Q: What does r²SCAN give for Rb3Cr(O2)4 (I-42m, No. 121)?
A: The electron band mass is 15.00 m_0.

Q: What does r²SCAN give for BAl4As4Sb (Imm2, No. 44)?
A: The electron band mass is 0.24 m_0.

Task: estimate the r²SCAN+rVV10 result for Tl3Er3PaS8 (R-3m, No. 166).
Answer: electron band mass 2.00 m_0

Q: What does r²SCAN+rVV10 give for Tl2HI2 (C2/m)?
A: The electron band mass is 0.49 m_0.

Task: estimate the rVV10 result for C10H6Cl2N2S2 (P-1) (at 2 GPa).
Answer: electron band mass 0.76 m_0

Q: What does r²SCAN+U+rVV10 give for K2CaVCl6 (Fm-3m)?
A: The electron band mass is 2.10 m_0.

Task: estimate the MN15-L result for CsRbK2Sr4Bi4 (I4mm, No. 107).
Answer: electron band mass 0.19 m_0

Task: estimate the PBEsol result for Ca3HfTiO7 (I4mm) (at 12 GPa).
Answer: electron band mass 0.60 m_0

Task: estimate the r²SCAN+rVV10 result for La5C2Br9 (Pnma, No. 62).
Answer: electron band mass 6.70 m_0

Q: What does r²SCAN give for Mg2H3F (Cmcm, No. 63)?
A: The electron band mass is 0.54 m_0.

Task: estimate the LDA result for C6H6IP (P21/m, No. 11).
Answer: electron band mass 1.37 m_0

Q: What does PBEsol give for SrSnS2 (P21/m, No. 11)?
A: The electron band mass is 0.24 m_0.

Q: What does PBEsol give for AlP (F-43m) (on the lattice of AlAs)?
A: The electron band mass is 0.34 m_0.

Task: estimate the r²SCAN+D3(BJ) result for C6H5I2N (P212121, No. 19) (+2% (010) biaxial strain).
Answer: electron band mass 1.80 m_0

Q: What does vdW-DF-C09 give for CdTa2O6 (C2/m, No. 12)?
A: The electron band mass is 0.86 m_0.

Q: What does TASK give for Ca3Al3Ge2NbO14 (P321, No. 150) (remark: doubtful)?
A: The electron band mass is 3.38 m_0.

Task: estimate the TASK result for NaLiLaYTe4 (P2/m) (remark: doubtful).
Answer: electron band mass 0.49 m_0

Q: What does r²SCAN give for ScBr2I (C2/m) (+2.4% biaxial strain in the (001) plane) (remark: doubtful)?
A: The electron band mass is 1.86 m_0.

Q: What does r²SCAN give for LiPN2 (P43212, No. 96)?
A: The electron band mass is 0.67 m_0.

Q: What does LDA give for Ca3SO6 (R-3, No. 148) (keeping the Ca3SeO6 lattice) (remark: doubtful)?
A: The electron band mass is 0.59 m_0.

Q: What does AK13 give for CsCu2P (I41/amd, No. 141) (pressurized to 2 GPa)?
A: The electron band mass is 0.51 m_0.

Q: What does r²SCAN+D4 give for Zn2InPN4 (Pmn21)?
A: The electron band mass is 0.26 m_0.

Q: What does PBEsol give for HgAl2O4 (P-42m, No. 111)?
A: The electron band mass is 0.28 m_0.

Task: estimate the r²SCAN result for Ag3CuS2 (I41/a, No. 88).
Answer: electron band mass 0.50 m_0

Q: What does r²SCAN+rVV10 give for C7H6ClNO3S (P21/c)?
A: The electron band mass is 7.50 m_0.

Q: What does r²SCAN+D3(BJ) give for Cd4MgBeSe5Te (Cm)?
A: The electron band mass is 0.15 m_0.

Task: estimate the r²SCAN result for Na2InAlSe4 (I-4).
Answer: electron band mass 0.26 m_0

Q: What does r²SCAN give for Li5GaO4 (Pmmn, No. 59)?
A: The electron band mass is 0.55 m_0.

Q: What does vdW-DF3-opt2 give for LaH2I (P-3m1, No. 164)?
A: The electron band mass is 0.98 m_0.

Q: What does r²SCAN+rVV10 give for C4H6CuN8 (P21/c, No. 14)?
A: The electron band mass is 22.00 m_0.

Task: estimate the PBEsol result for Ge2TeS2 (Cc).
Answer: electron band mass 0.84 m_0

Task: estimate the r²SCAN+U+rVV10 result for KPbMnBr6 (P-31c, No. 163).
Answer: electron band mass 1.50 m_0